With rev-vdW-DF2, we obtain for monoclinic ordered GeSe0.75Te0.25 (Pm, #6) ([010] axis strained uniaxially by -1.6%) an effective mass of electrons of 0.23 m_e.